DFT results

Crystal	Space group	Functional	Result
francium plutonium oxide (Fr5PuO6)	No. 12	r2SCAN+U	μ_0M 0.039 T
orthorhombic ReF6	-	r2SCAN+rVV10	μ_0M 0.12 T
rubidium neptunium fluoride (RbNp2F8)	No. 12	DFT-r2SCAN	μ_0M 0.47 T; P(E_F) 100 %
potassium copper scandium fluoride (KCuScF6)	No. 5	DFT-r2SCAN	μ_0M 0.081 T
EuAgSb	P63/mmc	r2SCAN+rVV10	μ_0M 1.03 T; P(E_F) 99 %
EuSc3(BO3)4	C2/c	DFT-r2SCAN	μ_0M 0.32 T
lanthanum yttrium germanide (La3Y2Ge3)	No. 193	DFT-r2SCAN	μ_0M 0.13 T; P(E_F) 16 %
titanium niobium telluride (Ti4NbTe8)	No. 12	r2SCAN+rVV10	μ_0M 0.10 T; P(E_F) 58 %